Calculated properties

## K3Pt4In4 in I-43m
a learned potential, harmonic, at constant volume, without any electrons' part, on a structure that the potential relaxed and DFT didn't results
lattice specific heat Cv at 298 K (harmonic phonons, ML potential): 267 J/(mol K)

## Mg2Ga2PN5 in No. 33
PET-MAD, harmonic, at constant volume, on a structure that the potential relaxed and DFT didn't results
lattice specific heat Cv at 298 K (harmonic phonons, ML potential): 164 J/(mol K)

## Bi3GaSi6O18 in No. 143
a learned potential, harmonic, at constant volume, without any electrons' part, on a structure that the potential relaxed and DFT didn't results
lattice specific heat Cv at 298 K (harmonic phonons, ML potential): 462 J/(mol K)

## La3InTe6 in No. 18
a learned potential, harmonic, at constant volume, without any electrons' part, on a structure that the potential relaxed and DFT didn't results
lattice specific heat Cv at 298 K (harmonic phonons, ML potential): 244 J/(mol K)